Formula; Symmetry; Functional; Calculated band gap [eV]
cobalt tin bromide (CoSnBr6); C2/c; hybrid DFT (HSE06); 2.88